{"compound": "LaCdSbO", "space_group": "No. 129", "method": "a model fitted to full electron-phonon transport (PBEsol, on bands fitted to HSE06's, with spin-orbit coupling)", "peak thermoelectric power factor for electron doping [μW/(cm K²)]": 7.6}